Q: What does r2SCAN give for Pb$_{2}$Rb$_{2}$Si$_{4}$O$_{11}$ in C2?
A: The high-frequency relative permittivity is 2.79, the lowest zone-center optical phonon frequency is 40 1/cm and the highest zone-centre phonon wavenumber with the longitudinal-optical (LO) correction is 1132 1/cm.

Q: What does r2SCAN give for Pd$_{3}$Cs$_{2}$Se$_{4}$ in Fmmm?
A: The high-frequency relative permittivity is 6.82.

Task: estimate the r2SCAN result for Sc$_{2}$RbNTe$_{2}$ in P4/mmm.
Answer: high-frequency relative permittivity 8.36, lowest optic-mode frequency ω$_{opt}$,min 35 1/cm, highest zone-centre phonon wavenumber with the longitudinal-optical (LO) correction 457 1/cm, largest principal refractive index 3.09 and max. principal BEC of Sc 6.03 e

Q: What does r2SCAN give for ZrGeTe4 in Cmc21?
A: The high-frequency relative permittivity is 13.50.

Q: What does r2SCAN give for ordered Hf$_{0.5}$Zr$_{0.5}$O$_{2}$ in I$\bar{4}$m2?
A: The high-frequency relative permittivity is 4.00, the lowest zone-center optical phonon frequency is 131 1/cm, the highest zone-centre phonon wavenumber with the longitudinal-optical (LO) correction is 781 1/cm and the mean wavenumber of the polar vibrational modes is 351 1/cm.

Task: estimate the PBEsol result for NaVO$_{3}$ (sodium metavanadate) in R$\bar{3}$.
Answer: high-frequency relative permittivity 4.79, lowest zone-center optical phonon frequency 168 1/cm, highest zone-centre phonon wavenumber with the longitudinal-optical (LO) correction 854 1/cm, zero-frequency birefringence 2.78 and lowest polar phonon frequency 176 1/cm

Q: What does r2SCAN give for VNbHgO$_{6}$ in Cm?
A: The high-frequency relative permittivity is 5.32.

Task: estimate the r2SCAN result for GaNaK$_{2}$P$_{2}$ in Ibam.
Answer: high-frequency relative permittivity 5.77, lowest zone-center optical phonon frequency 84 1/cm and highest zone-centre phonon wavenumber with the longitudinal-optical (LO) correction 318 1/cm

Q: What does r2SCAN give for Na$_{3}$ZnO$_{5}$P in Pna2$_{1}$?
A: The high-frequency relative permittivity is 2.50, the lowest zone-center optical phonon frequency is 40 1/cm and the highest zone-centre phonon wavenumber with the longitudinal-optical (LO) correction is 1102 1/cm.

Q: What does r2SCAN give for W$_{2}$TaKO$_{9}$ in Cm?
A: The high-frequency relative permittivity is 5.14, the lowest optic-mode frequency ω$_{opt}$,min is 48 1/cm, the highest zone-centre phonon wavenumber with the longitudinal-optical (LO) correction is 1000 1/cm, the largest principal refractive index is 2.34 and the max. principal BEC of Ta is 8.92 e.

Task: estimate the r2SCAN result for NiK$_{2}$Se$_{2}$ in Immm.
Answer: high-frequency relative permittivity 5.73

Task: estimate the r2SCAN result for Li$_{3}$N$_{3}$Cl$_{2}$ in C2/m.
Answer: high-frequency relative permittivity 2.75, lowest optic-mode frequency ω$_{opt}$,min -9 1/cm, highest zone-centre phonon wavenumber with the longitudinal-optical (LO) correction 2262 1/cm and inverse effective dielectric constant (1/ε$_{∞}$ − 1/ε_0) 0.279

Task: estimate the PBEsol result for K$_{2}$SiF$_{6}$ (potassium fluorosilicate) in P$\bar{3}$m1.
Answer: high-frequency relative permittivity 2.02, lowest zone-center optical phonon frequency 72 1/cm and highest zone-centre phonon wavenumber with the longitudinal-optical (LO) correction 788 1/cm